Calculated properties

Fe replacing Al or Ga at the interface of Al0.5Ga0.5As grown on GaAs(001), 1.56×10¹⁴ per cm² | r2SCAN meta-GGA | E(solute at interface) − E(solute in bulk GaAs): 0.00 eV | E(solute at interface) − E(solute in bulk Al0.5Ga0.5As): -0.01 eV | solute energy within Al0.5Ga0.5As referenced to that within GaAs: 0.01 eV | band offset shift (Al0.5Ga0.5As − GaAs): 0.03 eV